The (001) surface of BeAlSiO4(OH) (P21/c) (ending in H over half a plane of O, BeO (out of BeSiO2), half a plane of Al, SiO (out of BeSiO2), half a plane of O, O and H) was studied in r2SCAN, where its energy of occupied surface states above the valence band maximum equals 0.75 eV, its energy separation of unfilled surface states below the conduction-band bottom equals 1.84 eV and its isotropic part of the surface stress tensor (positive for tension) equals -0.3 N/m.